FrPdF<sub>3</sub> (Pm-3m, #221) by HSE06 → calculated E<sub>gap</sub> 3.6 eV
CsIOF4 (Pnma) by HSE06 → ε<sub>∞</sub> 2.19, n 1.48, linear birefringence 0.025, reflectance in the transparent region below the gap 0.038, electronic polarisability 9.77 Å³ per formula unit
orthorhombic ZnSb (Pbca), at 300 K by r²SCAN → third- to second-order force ratio F<sub>3</sub>/F<sub>2</sub> in percent at classical thermal displacements 22, percentage contribution of four-phonon processes to the scattering of heat-carrying phonons 9, Wigner coherence term as a percentage of total κ<sub>L</sub> 6
Pb13O10Br6 (C2/c) by r²SCAN → DOS effective mass m<sub>d</sub>* of the conduction band 0.49 m0, effective density of states for electrons at room temperature 8.5e+18 per cm³, energy distance from the lowest conduction band to the next 0.05 eV, m<sub>h</sub>* 4.0 m0, hole DOS mass m<sub>dh</sub> 4.8 m0, N<sub>V</sub> (300 K) 2.7e+20 per cm³
magnesium ultraphosphate (MgP<sub>4</sub>O<sub>11</sub>) (P2<sub>1</sub>/c, #14), hole transport by HSE06 + SOC (remark: The holes are so heavy that they may hop rather than move in bands, which the calculation assumes) → S (600 K, doping 1e+18 cm⁻³) 776 μV K⁻¹, S (600 K, doping 1e+19 cm⁻³) 577 μV K⁻¹, S (600 K, doping 1e+20 cm⁻³) 378 μV K⁻¹, S (600 K, doping 1e+21 cm⁻³) 174 μV K⁻¹
InTaO<sub>4</sub>(010)/Sn(100) interface by r2SCAN+rVV10 with HSE06 band edges → n-type SBH 1.66 eV
CsHf<sub>5</sub>Nb<sub>3</sub>Zn<sub>2</sub>Bi<sub>4</sub> (Pmm2, #25) by r2SCAN+rVV10 → ΔH<sub>f</sub> -0.2 eV per atom
rock-salt NaCl (Fm-3m, #225), on the r2SCAN structure by r2SCAN with spin-orbit coupling → calculated direct band gap 5.93 eV; vs lab value: band gap 8.5 eV (NaCl type)
SrZrBi (P4/nmm, #129) by r2SCAN+rVV10 → N_4d(E<sub>F</sub>) of Sr in states/(eV·Sr atom) 0.15, N_4d(E<sub>F</sub>) of Zr in states/(eV·Zr atom) 0.74, N_6s(E<sub>F</sub>) of Bi in states/(eV·Bi atom) 0.003, N_6p(E<sub>F</sub>) of Bi in states/(eV·Bi atom) 0.032
La7Ni16 (I-42m) by r²SCAN → RMS Fermi speed 0.18 ×10⁶ m/s, ħω_ln 10 meV, coupling-weighted RMS phonon energy 14 meV, λ⟨(ħω)²⟩ 77 meV², phonon energy ħω where cumulative λ(ω) reaches λ/2 11 meV, maximum phonon energy 31 meV
AgCdAsTe3 (Cc) by r2SCAN+rVV10 → arsenic 4p occupation number per atom 3.1, As 4p-band center vs. VBM (occupied states) -3.80 eV, tellurium 5s occupation number per atom 1.9, Te 5s-band center vs. VBM (occupied states) -11.03 eV, tellurium 5p occupation number per atom 4.5, Te 5p-band center vs. VBM (occupied states) -2.56 eV
Zr<sub>6</sub>MoSb<sub>2</sub> (P-62m, #189) by r²SCAN → interband contribution to ε<sub>2</sub> at 3 eV 15, interband contribution to ε<sub>2</sub> at 5 eV 10
CsCeCrO<sub>4</sub> (Imma, #74) by r2SCAN+U → Cr–O nearest-neighbor distance 2.06 Å, Ce–O nearest-neighbor distance 2.27 Å, Cs–O nearest-neighbor distance 2.60 Å
ZnFeIrO6 (P-31c), (10-12) surface, ending in O over 2 O, O and FeIr by r²SCAN → work function Φ 6.6 eV
NaPrTe<sub>2</sub> (Fd-3m, #227) by r²SCAN → electronic contribution to the dielectric constant from r2SCAN 6.92
S3SeVW (P3m1) by rVV10 → D(E) averaged from about 0.2 eV below to about 0.2 eV above E<sub>F</sub> 0.330 states/eV per atom, spin polarisation near the Fermi level -62.11 %, maximum spin magnetic moment on a single atom 0.771 μB
YMg<sub>2</sub>Pd<sub>3</sub> (P4/mmm, #123) by r²SCAN → average volume of yttrium atoms by Bader partitioning 14.8 Å³, average volume of magnesium atoms by Bader partitioning 5.8 Å³, average volume of palladium atoms by Bader partitioning 26.6 Å³
Sc<sub>2</sub>CoZnC (P4/mmm, #123) by r²SCAN → atomic volume 15 Å³ per atom
SrNi<sub>2</sub>B<sub>2</sub>N (I4/mmm, #139) by HSE06 → calculated E<sub>gap</sub> 0.0 eV
CsCuAm<sub>2</sub>S<sub>4</sub> (Cmcm, #63) by r2SCAN+rVV10 → resistivity–mean free path product along the worst axis 99.5 ×10⁻¹⁶ Ω m², current spin polarisation P 100 %
In<sub>6</sub>SbO<sub>12</sub> (R-3, #148) by HSE06 → calculated E<sub>gap</sub> 0.0 eV
CoScTe (F-43m, #216) by r²SCAN → bulk modulus B 121 GPa
tetragonal AlInAs<sub>2</sub>(112) [zincblende (110)] with a tetragonal AlInP<sub>2</sub>(100) [zincblende (110)] overlayer, fit 3 by HSE06 (remark: not checked against measurements) → valence band offset of the film with respect to the substrate -0.53 eV, conduction band offset of the film with respect to the substrate 0.24 eV
Pm-3m NbIr3(100) on Pnma CaZrO3(010) by r2SCAN+rVV10 (remark: this method failed a lab check: work of separation) → work of separation per unit area 2.84 J m⁻²